crystal & symmetry & functional & result \\
\hline
thallium plutonium vanadium chloride TlPuVCl$_6$ & P$\bar{3}$1c, #163 & r²SCAN+U & unit cell volume (Z = 2) 562.1 Å³ \\
Co-Al compound Co$_2$Al$_5$ & P6$_3$/mmc, #194 & r²SCAN & unit cell volume (Z = 4) 376.3 Å³ \\
NOF$_3$ (trifluoramine oxide) & R3m, #160 & r²SCAN+D4 & unit cell volume (hexagonal axes, 15 atoms) 219.8 Å³ \\
CsHg4I & F-43m & r²SCAN & unit cell volume 862.8 Å³; number of formula units Z 4; volume per atom 35.95 Å³ \\
thallium zirconium sulfide TlZr$_2$S$_4$ & P2$_1$/m, #11 & r²SCAN & unit cell volume (14 atoms) 363.9 Å³ \\
Ta-W-Ti compound TaW$_4$Ti & Cmm2, #35 & MACE-MPA-0 (machine-learned potential) & unit cell volume 198.1 Å³; number of atoms in the cell 12 \\
CaGe$_2$Sn$_3$O$_6$ & Cm, #8 & MACE-MPA-0 (machine-learned potential) & unit cell volume 448.1 Å³; number of formula units Z 2 \\
Co-Pt-Ag-Al compound CoPtAgAl & F$\bar{4}$3m, #216 & MACE-MPA-0 (machine-learned potential) & unit cell volume 233.4 Å³; number of atoms in the cell 16 \\
NaZr3O6 & Cm & GGA-PBEsol & unit cell volume 253.4 Å³; number of formula units Z 2; volume per atom 12.67 Å³ \\
Ti-Ta-Ru-Cu compound Ti$_3$Ta$_2$Ru$_4$Cu & P4mm, #99 & GGA-PBEsol & unit cell volume 145.8 Å³; number of formula units Z 1 \\
Nb-Ru-Ni compound NbRu$_2$Ni & P4/mmm, #123 & MACE-MPA-0 (machine-learned potential) & unit cell volume (4 atoms) 56.22 Å³ \\
B$_2$NP & Pmn2$_1$, #31 & OFR2 & unit cell volume 69.82 Å³; number of atoms in the cell 8 \\